Calculations on trigonal ordered Hf1.5Zr0.5S in No. 164 with HSE06 yield a unit-cell volume of 233.8 Å³ and a number of atoms in the cell of 12.

With r2SCAN+rVV10, we obtain for triclinic CoGaSn2Sb3 in No. 2 a unit-cell volume of 1882 Å³ and a number of atoms in the cell of 70.

With r2SCAN, we obtain for Li2O in Pnma a unit-cell volume of 90.84 Å³ and a number of formula units Z of 4.

Calculations on hexagonal Ho3Pd3GaGe2 in No. 189 with PBE yield a unit-cell volume of 173.7 Å³ and a number of atoms in the cell of 9.

With r2SCAN, we obtain for La3AsSe3 in R3c a unit-cell volume (hexagonal axes, 42 atoms) of 1139 Å³.

Calculations on stannite-type CCdTS with PET-MAD-S 1.6 (machine-learned potential) yield a unit-cell volume of 339.6 Å³, a number of atoms in the cell of 16 and a volume per atom of 21.23 Å³.

With PBE+D3(BJ), we obtain for HfS2 in P63/mmc a unit-cell volume of 128.2 Å³ and a number of formula units Z of 2.

With r2SCAN, we obtain for cubic EuAl3B in No. 221 a unit-cell volume (Z = 1) of 89.45 Å³.